SiSb4Te7 in P-3m1 by DFT (LDA) (remark: doubtful: it includes the strain energy of another functional's geometry) -> energy of formation -0.05 eV per atom
orthorhombic iron mononitride (FeN) in Pmmn by DFT (r2SCAN) -> energy of formation -0.05 eV per atom
monoclinic lead magnesium tungstate (Pb$_2$MgWO$_6$) in P2$_1$/c by DFT (r2SCAN) -> energy of formation -2.13 eV per atom
monoclinic ZnIn$_8$Sn$_2$ in C2/m by DFT (r2SCAN) -> energy of formation 0.07 eV per atom
bromargyrite (silver(I) bromide) by revPBE+D3 -> energy of formation -0.27 eV per atom [lab value: formation enthalpy = -99.5 kJ/mol (cubic, 293 K)]
Cu2HgGeS3Te in Cm by DFT (r2SCAN) -> energy of formation -0.31 eV per atom
Na9Fe4VMo5O28 in R3m by r²SCAN+U -> energy of formation -2.04 eV per atom
tetragonal MgTaAu$_2$ in P4/mmm by mBEEF -> energy of formation -0.38 eV per atom